We ran DFT (r2SCAN) on Na3In(PO4)2 in C2/m and found that its formation energy relative to the convex hull is 0.0 meV atom⁻¹, its cohesion energy is 4.89 eV atom⁻¹ and its density is 3.74 g/cm^3. We ran DFT (r2SCAN) on Y2Pt3Al9 in C2/c and found that its 11 component of the elastic stiffness tensor in Voigt notation is 254 GPa, its 12 component of the elastic stiffness tensor in Voigt notation is 85.5 GPa, its 13 component of the elastic stiffness tensor in Voigt notation is 67.0 GPa, its 22 component of the elastic stiffness tensor in Voigt notation is 257 GPa, its 23 component of the elastic stiffness tensor in Voigt notation is 63.1 GPa and its 33 component of the elastic stiffness tensor in Voigt notation is 214 GPa. When orthorhombic TiSi(210) with a hexagonal Ru(101̄1) overlayer, lattice match 2 is calculated with r2SCAN+rVV10, the work of separation W_sep is 4.90 J m-2, the shortest nearest-neighbor distance across the interface is 2.27 angstrom and the contact potential difference Φ(film) − Φ(substrate) is 0.498 eV. When Si_B in CaMgB₁₄ in Imma (8h site at (0, 0.14, 0.38)) is calculated with r2SCAN with HSE06 band edges, the E(+1/0) - E_VBM is 1.74 eV and the E_CBM - E(+1/0) is 0.03 eV.